DFT results

rhombohedral Ni3C by PBEsol+DMFT at 600 K with a fixed double counting => magnetic-ion contribution to the states at the poorer edge of the DMFT gap (0 if there is no gap or a wide band sets it) 0.00 %
Im-3m Na(100) on R-3m KNdTe2(10-14) by r2SCAN+rVV10 (remark: this method failed a lab check: work of separation) => work of separation 0.340 J m⁻²
wolframite-type NiWO4, (100) plane strained biaxially by +3%, remaining dimensions unchanged by SevenNet-l3i5 (machine-learned potential) (remark: not the ground state) => elastic strain energy 19.60 meV/atom, average in-plane stress (σxx + σyy)/2 (tensile > 0) 8.970 GPa
triclinic C24H26N8 (P-1, triclinic) by r2SCAN + SOC => r²SCAN bandgap including SOC 2.54 eV
monoclinic NaCd2InSe3S (Cm, monoclinic) by r2SCAN+rVV10 => directional harmonic mean hole mass ⟨1/mh*⟩⁻¹ 0.403 m_e
tetragonal Sc4Ru3Cu (P4/mmm, tetragonal) by r2SCAN (remark: metallic, and in good metals electrons carry most of the heat) => B/G 2.30, longitudinal elastic wave velocity (vl) 5.58 km s⁻¹, S-wave velocity VS 2.93 km s⁻¹, average elastic wave velocity vm 3.28 km s⁻¹, ΘD 384 K, κL,min 0.99 W/m-K
LiBC (P-6m2) by HSE06 => computed VBM–CBM gap 0.0 eV
Ta3V5O20 (P1) by r2SCAN+U, of the electrons alone, at long wavelengths => birefringence magnitude 0.182, optical refractive index 2.145
AuTiF6 (C2/m) by r2SCAN+U+rVV10 => titanium electric field gradient (Vzz) -8.20 ×10²¹ V/m², asymmetry parameter of the electric field gradient at Ti 0.01, magnitude of CQ(Ti) 49.0 MHz, Ti NQR frequency ν_NQR (highest line) 10.5 MHz
cubic Y3Ga3Ir2O12 (Ia-3d, cubic) by HSE06 => computed VBM–CBM gap 3.2 eV
Fe2TiGa (Fm-3m) by r2SCAN => density ρ 7.19 g/cm^3, decomposition energy (negative if stable) 103 meV/atom, cohesive energy Ec 4.40 eV atom⁻¹, Fermi-level density of states 1.41 per eV per atom
tetragonal GdCrO4 (I4122, tetragonal) by r2SCAN+U => Gd 5d orbital occupancy per atom 1.1, normalized first moment of the occupied Gd 5d projected density of states about the VBM -4.61 eV, Gd 4f orbital occupancy per atom 7.0, normalized first moment of the occupied Gd 4f projected density of states about the VBM -3.95 eV, Cr 3d orbital occupancy per atom 3.9, normalized first moment of the occupied Cr 3d projected density of states about the VBM -4.96 eV